DFT results

MgGa2SnO6 (R3)
functional: MACE-MPA-0 (machine-learned potential)
unit-cell volume (hexagonal axes): 323.9 Å³
number of atoms in the cell: 30

orthorhombic WSi2C3 (Imm2, orthorhombic)
functional: PET-OMat-S (machine-learned potential)
cell volume V (12 atoms): 136.4 Å³

trigonal CsRbPdC2 (P3m1, trigonal)
functional: DFT-PBEsol
unit-cell volume: 135.5 Å³
number of atoms in the cell: 5
volume per atom: 27.10 Å³

orthorhombic HfZrTi2O8 (Pmmm, orthorhombic)
functional: DFT-PBE
conventional cell volume: 142.1 Å³
number of formula units Z: 1
volume per atom: 11.85 Å³

tetragonal GdYS2F2 (P4mm, tetragonal)
functional: DFT-r2SCAN
cell volume V (Z = 1): 99.12 Å³
volume per atom: 16.52 Å³

monoclinic ordered Al0.25In0.75P0.5As0.25Sb0.25 (Pm, monoclinic)
functional: DFT-PBEsol
unit cell volume: 215.2 Å³
number of atoms in the cell: 8

tetragonal PtAgRu6 (P4/mmm, tetragonal)
functional: r2SCAN+SOC
unit-cell volume (8 atoms): 112.8 Å³
volume per atom: 14.10 Å³

rhombohedral Sc4Ni2Cu (R-3m, rhombohedral)
functional: DFT-r2SCAN
volume of the unit cell (hexagonal axes, Z = 3): 372.8 Å³
volume per atom: 17.75 Å³

tetragonal Y3Au2Zn (P4/mmm, tetragonal)
functional: DFT-HSE06
conventional cell volume: 139.2 Å³
number of formula units Z: 1

orthorhombic Ti6Fe5Ni (Cmmm, orthorhombic)
functional: DFT-r2SCAN
volume of the unit cell: 316.6 Å³
number of formula units Z: 2
volume per atom: 13.19 Å³

Mg5HgS6 (P3m1)
functional: DFT-PBEsol
volume of the conventional unit cell (Z = 1): 276.5 Å³
volume per atom: 23.04 Å³

tetragonal BaRh2InGa (P4/nmm, tetragonal)
functional: DFT-r2SCAN
volume of the unit cell (Z = 2): 215.6 Å³

triclinic ordered ZnSn0.5Ge0.5As0.5Sb1.5 (P1, triclinic)
functional: DFT-PBEsol
volume of the unit cell: 224.3 Å³
number of atoms in the cell: 8

orthorhombic WSiGe (Pmmn, orthorhombic)
functional: DFT-r2SCAN
unit-cell volume (12 atoms): 170.8 Å³
volume per atom: 14.23 Å³

Te2PtS6 (C2/m)
functional: rev-vdW-DF2
cell volume V: 420.9 Å³
number of atoms in the cell: 18

triclinic In8Ge6O20(BO4)(PO4) (P1, triclinic)
functional: DFT-r2SCAN
unit cell volume (44 atoms): 549.1 Å³
volume per atom: 12.48 Å³